First-principles data

Formula  Space group  Functional  Remark  Result
CuCoCr4S8  #216  DFT (r2SCAN)  -  total magnetization 8.23 μB per formula unit
MnSiF6  #34  r2SCAN+U  the magnetic order is undecided  total spin moment 5.00 μB/formula unit
TiCoGa4Al  #123  DFT (r2SCAN)  -  magnetic moment 0.00 μB per formula unit
La2W3O12  Pbcn  hybrid DFT (HSE06)  -  net magnetic moment 0.00 μB per formula unit
FePt2Ni8  #12  HISS  doubtful: the cells may be in different spin or electronic states, so their differences needn't come from the stated change  magnetic moment 9.96 μB per formula unit
YOs2Si2  #139  r2SCAN+rVV10  -  net moment per formula unit 0.00 μB
CuP2  P21/c  r2SCAN+rVV10  -  magnetic moment per formula unit 0.00 μB
Ca4VBi5O13  #6  PBE+U  another spin order may be lower  total spin moment 2.00 μB per formula unit